Computed values

crystal & symmetry & method & result \\
\hline
cubic SiSn & F$\bar{4}$3m, cubic & PBEsol & cell volume V 215.7 Å³; number of formula units Z 4 \\
orthorhombic InB$_6$N$_7$ & Fmm2, orthorhombic & PBE+D3(BJ) & cell volume V 553.7 Å³; number of atoms in the cell 56 \\
α-alane (AlH$_3$) & - & r²SCAN & cell volume V (hexagonal axes, 24 atoms) 199.1 Å³; volume per atom 8.295 Å³ \\
tetragonal CdMnSi & P4/nmm, tetragonal & PBEsol & cell volume V 91.68 Å³; number of formula units Z 2 \\
hexagonal Ta$_2$Zr$_2$VN$_5$ & P$\bar{6}$m2, hexagonal & PBEsol & cell volume V 107.3 Å³; number of atoms in the cell 10 \\
rhombohedral Li$_3$Ga & R$\bar{3}$m, rhombohedral & PBE & cell volume V (hexagonal axes, 24 atoms) 385.7 Å³; volume per atom 16.07 Å³ \\
TiCrRu4Ir2 & Cmmm & PBEsol & cell volume V (16 atoms) 215.9 Å³ \\
rhombohedral Sr$_3$MgPtO$_6$ & R$\bar{3}$c, rhombohedral & r²SCAN & cell volume V (hexagonal axes, 66 atoms) 893.6 Å³; volume per atom 13.54 Å³ \\